First-principles data

Q: What does HSE06+D3(BJ) give for AcF2I in P-3m1 (-1.6% uniaxial strain along [1-100])?
A: The computed band gap is 5.27 eV.

Q: What does r2SCAN give for SmMoO4Cl in C2/m?
A: The field gradient Vzz (Mo) is 7.83 ×10²¹ V/m², the field gradient's asymmetry (Mo) is 0.16, the quadrupole coupling size (Mo) is 4.17 MHz, the highest NQR line (Mo) is 1.24 MHz, the field gradient Vzz (Cl) is 3.48 ×10²¹ V/m² and the field gradient's asymmetry (Cl) is 0.43.

Task: estimate the r2SCAN result for Yb2Pt2Pb in P4/mbm.
Answer: formation energy -0.99 eV/atom

Task: estimate the r2SCAN result for Bi3Ga5O12 in Ia-3d (at 300 K).
Answer: frequency below which heat is carried in 100 nm grains (50%) 60 cm-1 and frequency below which heat is carried in 100 nm grains (90%) 265 cm-1

Task: estimate the LDA result for Ba2Sr2Se3Te in Pmmm.
Answer: bulk modulus 45 GPa

Task: estimate the PET-OMat-S (machine-learned potential) result for Ti2NbSb in P4/mmm.
Answer: shear modulus (Hill average) 55.49 GPa, Young's modulus (Hill average) 144.9 GPa, elastic constant C11 182.7 GPa, elastic constant C12 103.7 GPa, elastic constant C13 74.93 GPa and elastic constant C33 248.7 GPa

Task: estimate the r2SCAN result for Cu8O8(NO3) in Fmm2.
Answer: nearest neighbours (N–O) 1.25 Å and nearest neighbours (Cu–O) 1.87 Å

Q: What does r2SCAN+rVV10 give for C11H9NO2Se in P-1?
A: The electrons per atom (filled shells, C 2p) is 2.9, the band centre from the valence band top (filled shells, C 2p) is -4.19 eV, the electrons per atom (filled shells, H 1s) is 0.7, the band centre from the valence band top (filled shells, H 1s) is -5.25 eV, the electrons per atom (filled shells, O 2p) is 4.8 and the band centre from the valence band top (filled shells, O 2p) is -1.87 eV.

Q: What does r2SCAN give for YCoGa2 in Cmcm?
A: The largest atomic moment is 0.99 μB, the magnetisation is 0.00 T, the size of the spin polarisation at Fermi level is 0.00 % and the lead of parallel spins over the best other order is -16 meV per magnetic atom.

Q: What does r2SCAN+rVV10 give for NiIn2Sb3 in Cmc21?
A: The computed band gap is 0.00 eV.

Q: What does r2SCAN give for the (Al(Zn)–V(Zn)) defect complex in zinc-blende ZnSe?
A: The lowest energy found relative to the nearest pair (charge -1, 5.67 Å apart) is 0.23 eV.

Q: What does r2SCAN with HSE06 band edges give for Se on Br's site in Ba2(BO3)Br in P-3m1 (remark: further charges may be stable)?
A: The emission width at 300 K (electron capture at charge 0) is 0.48 eV.

Task: estimate the HSE06 result for a Mg(V) center in Mg2V2O7 in P-1 (site 2i at 0.36 0.29 0.86).
Answer: transition level above valence band (+1/0) 1.69 eV, transition level below conduction band (+1/0) 2.77 eV, transition level above valence band (0/-1) 2.40 eV, transition level below conduction band (0/-1) 2.06 eV, transition level above valence band (-1/-2) 2.71 eV and transition level below conduction band (-1/-2) 1.76 eV

Task: estimate the r2SCAN with HSE06 band edges result for a V(H) center in tetragonal KHF2.
Answer: transition level above valence band (+1/0) 1.09 eV, transition level below conduction band (+1/0) 8.31 eV, transition level above valence band (0/-1) 3.68 eV and transition level below conduction band (0/-1) 5.72 eV

Task: estimate the r2SCAN+rVV10 result for Na8As2Te in Immm.
Answer: distance to the next valence band 0.17 eV

Task: estimate the HSE06 result for MgLa2ZrO6 in R-3.
Answer: lattice constant a 5.739 Å, lattice constant c 13.78 Å, density 6.205 g/cm³, mean distance to the nearest neighbour 2.134 Å, shortest distance from O to its first shell of neighbours 2.078 Å and longest distance from O to its first shell of neighbours 2.082 Å